- HfNF [F-43m, no. 216]: PBEsol cell volume V (Z = 4) 134.3 Å³, volume per atom 11.19 Å³
- Y₂Cu₄ZnSi₃ [P-4m2, no. 115]: r2SCAN cell volume V 157.5 Å³, number of formula units Z 1, volume per atom 15.75 Å³
- CaLaHOCl₂ [P4/nmm, no. 129]: r2SCAN cell volume V 220.4 Å³, number of formula units Z 2
- LiAlB₄C₄ [P2₁/c, no. 14]: r2SCAN cell volume V (Z = 2) 166.8 Å³
- Ta2NbSe4 [Pm]: r2SCAN cell volume V 306.2 Å³, number of atoms in the cell 14
- CdBiP [I2₁2₁2₁, no. 24]: PBEsol cell volume V (Z = 4) 316.9 Å³, volume per atom 26.41 Å³
- FeTiN₂ [P4/mmm, no. 123]: r2SCAN cell volume V 37.56 Å³, number of atoms in the cell 4
- PbO [P4/nmm]: r²SCAN+D3 cell volume V (4 atoms) 80.44 Å³
- AlB2-type manganese diboride: r2SCAN cell volume V (Z = 1) 23.61 Å³
- InWN₂ [P-6m2, no. 187]: PBEsol cell volume V (8 atoms) 103.1 Å³, volume per atom 12.89 Å³
- WPt₆Ga [P4/mmm, no. 123]: LDA cell volume V 117.0 Å³, number of formula units Z 1
- WMoSiN [Pmm2, no. 25]: SevenNet-0 (machine-learned potential) cell volume V (4 atoms) 52.82 Å³
- NaAg3O2 [Ibam]: HSE06 cell volume V 391.0 Å³, number of formula units Z 4, volume per atom 16.29 Å³
- Ba₃CoTc₂O₉ [C2/m, no. 12]: r²SCAN+U cell volume V 394.2 Å³, number of formula units Z 2, volume per atom 13.14 Å³
- Be₂Zn₂Se₃Te [R3m, no. 160]: PET-MAD-S 1.6 (machine-learned potential) cell volume V (hexagonal axes) 511.0 Å³, number of formula units Z 3, volume per atom 21.29 Å³
- MgSnBi2 [P4/mmm]: PBEsol cell volume V (Z = 1) 109.4 Å³